[r2SCAN+rVV10 with HSE06 band edges] cesium thulium zinc telluride CsTmZnTe3 (Cmcm, no. 63), point defect Va_Zn, in the growth that favours it most (remark: further charges may be stable): defect formation energy of the +2 charge state for EF at the valence band edge = 1.70 eV, defect formation energy of the -1 charge state for EF at the valence band edge = 1.48 eV, defect formation energy of the -2 charge state for EF at the valence band edge = 2.15 eV